crystal & space group & functional & result \\
\hline
TaTiSi$_4$ & Amm2 & DFT-r2SCAN & unit cell volume 173.4 Å³; number of formula units Z 2; volume per atom 14.45 Å³ \\
CaSrI$_4$ & P2/m & rev-vdW-DF2 & unit cell volume 258.0 Å³; number of atoms in the cell 6 \\